Calculations on a neutral Al vacancy defect (Vac_Al) in AlMg2Pt4Si3 (P-4m2, no. 115) (simulation box of 40 atoms) with DFT-PBEsol yield a D(E) averaged from about 0.4 eV below to about 0.4 eV above E_F of 0.397 states/eV per atom.